We ran PBE+U on NaCo2TlO4 (C2/m) and found that its unit cell volume is 372.2 Å³, its number of atoms in the cell is 32 and its volume per atom is 11.63 Å³.
We ran PET-MAD-S 1.6 (machine-learned potential) on ordered GaP0.375As0.375Sb0.25 (Pm) and found that its unit cell volume (16 atoms) is 371.6 Å³.
When hafnium nitride bromide (HfNBr) (Pmmn) is calculated with r2SCAN+D4, the unit cell volume (6 atoms) is 128.3 Å³.
When Hf2GeS4Se2 (Cm) is calculated with r2SCAN+rVV10, the unit cell volume (18 atoms) is 420.1 Å³ and the volume per atom is 23.34 Å³.
We ran PET-OMAD-S (machine-learned potential) on WTaAl2 (P4/mmm) and found that its unit cell volume (Z = 1) is 62.87 Å³.
When ordered Hf0.5Ti0.5Ge (Pmma) is calculated with DFT (PBE) (remark: doubtful), the unit cell volume is 143.2 Å³ and the number of atoms in the cell is 8.
We ran HSE06+D3 on AgAuInGaTe4 (I-4) and found that its unit cell volume is 486.7 Å³ and its number of atoms in the cell is 16.
We ran r2SCAN meta-GGA on ZrCu2Zn9 (I4_1/amd) and found that its unit cell volume is 679.2 Å³ and its number of atoms in the cell is 48.
When TiZr3O8 (I4/mmm) is calculated with SevenNet-l3i5 (machine-learned potential), the unit cell volume is 261.6 Å³ and the number of formula units Z is 2.
When ordered In0.5Ga0.5P0.5As0.5 (R3m) is calculated with GFN1-xTB (tight binding), the unit cell volume (hexagonal axes) is 293.1 Å³ and the number of atoms in the cell is 12.
When Ti4Cu (I4/mmm) is calculated with SevenNet-l3i5 (machine-learned potential), the unit cell volume is 162.6 Å³ and the number of formula units Z is 2.
When silver tantalate (AgTaO3) (R-3c) is calculated with PET-OMat-S (machine-learned potential), the unit cell volume (hexagonal axes, 30 atoms) is 372.8 Å³ and the volume per atom is 12.43 Å³.
We ran MACE-MPA-0 (machine-learned potential) on Ge4Se5O3 (P1) and found that its unit cell volume is 289.1 Å³ and its number of formula units Z is 1.
When Lu8O8H5F3 (R3m) is calculated with SevenNet-l3i5 (machine-learned potential), the unit cell volume (hexagonal axes) is 873.1 Å³ and the number of atoms in the cell is 72.
When NiPt3Pd2Au2 (Fmm2) is calculated with EAM (force field), the unit cell volume (Z = 4) is 477.9 Å³ and the volume per atom is 14.94 Å³.
When lutetium oxychloride (LuOCl) (R-3m) is calculated with r2SCAN+D4, the unit cell volume (hexagonal axes) is 330.8 Å³, the number of formula units Z is 6 and the volume per atom is 18.38 Å³.
When Hf2PdNi3Al2 (P-4m2) is calculated with r2SCAN-L, the unit cell volume (8 atoms) is 116.3 Å³.
When Cs3H2F (Fmmm) is calculated with SevenNet-l3i5 (machine-learned potential), the unit cell volume is 772.2 Å³, the number of atoms in the cell is 24 and the volume per atom is 32.17 Å³.
When Cs3LiCr2Cl9 (C2/m) is calculated with r2SCAN+U+rVV10, the unit cell volume (Z = 2) is 753.6 Å³ and the volume per atom is 25.12 Å³.
When Sr2MgSb2 (Cmc2_1) is calculated with DFT (PBEsol), the unit cell volume is 662.7 Å³ and the number of atoms in the cell is 20.
We ran r2SCAN meta-GGA on ZnPd2AuO6 (Cmmm) and found that its unit cell volume is 228.4 Å³, its number of atoms in the cell is 20 and its volume per atom is 11.42 Å³.
We ran optB86b-vdW on MgInBr3 (R-3) and found that its unit cell volume (hexagonal axes) is 952.5 Å³ and its number of atoms in the cell is 30.
We ran SevenNet-0 (machine-learned potential) on In6P2As2BiSb (C2) and found that its unit cell volume (Z = 2) is 746.8 Å³.
When Y3NiPd (C2/m) is calculated with r2SCAN meta-GGA, the unit cell volume (20 atoms) is 473.6 Å³.